DFT results

| Crystal | Symmetry | Case | Theory | Remark | Result |
|---|---|---|---|---|---|
| F1 O5 Rb1 Ti1 W1 | Ima2 | - | r²SCAN | - | enthalpy of formation -2.81 eV per atom |
| Al5 Rh2 Zr1 | I4/mmm | - | r²SCAN | - | bare intraband plasma frequency ħω_p 3.53 eV; smallest principal Drude plasma energy ħω_p 2.55 eV; lowest plasmon excitation energy 17.75 eV; fraction of incident sunlight absorbed by an opaque specimen 47 %; visible transmittance T_vis at a film thickness of 10 nm 23 %; spectral width of the hyperbolic regime 0.00 eV |
| O2 Sr1 | Immm | on the lattice of CaO2 | DD-RSH-CAM | - | theoretical direct gap Eg,dir 6.670 eV |
| LaNiGa | P21/c | (100) surface, no spin | r²SCAN | - | surface energy 0.97 J/m2 |
| BaRh2In2 | Fddd | - | r²SCAN | - | L* (CIELAB colour) 77; a* 0.00; CIELAB b* (+ yellow, − blue) 3; CIELAB chroma C* 3 |
| O3 Si1 Sr1 | Pna21 | at 300 K | r²SCAN | - | cubic anharmonic force as a percentage of the harmonic force at classical thermal displacements 14; percentage share of four-phonon interactions in the scattering of heat-conducting phonons 14; Wigner coherence term as a percentage of total κL 7 |
| F1 Fe1 O4 Se1 | C2/c | - | r²SCAN+U | - | bulk modulus 59 GPa |
| MgAg2SiS4 | I-4 | - | HISS | - | bulk modulus 62 GPa |
| C4H12FeN10S4 | P-1 | - | r²SCAN+rVV10 | - | mean Bader atomic volume of iron 8.6 Å3; mean Bader atomic volume of carbon 8.6 Å3; mean Bader atomic volume of nitrogen 13.2 Å3; mean Bader atomic volume of hydrogen 3.3 Å3; mean Bader atomic volume of sulfur 28.1 Å3 |
| La1 O1 Sb1 Zn1 | P4/nmm | at 600 K | r²SCAN | - | median group speed of heat-carrying modes in the direction of poorest heat conduction 1.3 km s⁻¹; κ-weighted median phonon lifetime for transport along the least conductive direction 7.7 ps |
| C16H15IN2 | P-1 | - | r²SCAN+rVV10 | - | number of electrons in occupied 5p states per I atom 5.7; VBM-referenced center of mass of the occupied I 5p partial DOS -0.49 eV |
| Ac1 Na2 Se4 Tb1 | P2/m | - | r²SCAN+rVV10 | 4f levels left out | energy above hull (E_hull) 23 meV per atom; crystal density 5.61 g/cm^3; formation energy E_f calculated with spin–orbit coupling (SOC) -1.963 eV per atom |
| Pt1 S4 Sn1 | P2/m | at 300 K | r²SCAN+rVV10 | - | median group velocity of heat-carrying phonons along the direction of highest thermal conductivity 2.8 km s⁻¹; median lifetime of phonons carrying heat along the best-conducting direction 28 ps |
| galena (PbS) | Fm-3m | - | the study of doping limits (r²SCAN+rVV10, against HSE06's band edges) | - | p-type doping limit above the VBM -0.63 eV; n-type Fermi-level limit below EC -0.24 eV |
| SrCaCu(PO4)2 | P-1 | - | r²SCAN+U | - | maximum integrated spin magnetization within an atomic sphere 0.73 μ_B |
| B6 Co2 Hf1 Ti1 | Amm2 | 1 + 1 superlattice | r²SCAN | - | crystal density 7.864 g/cm^3; average nearest-neighbor distance 1.940 angstrom; a-axis length 3.053 angstrom; lattice constant b 3.215 angstrom; c-axis lattice parameter 17.60 angstrom; Ti–neighbour distance averaged over the 12 closest atoms 2.390 angstrom |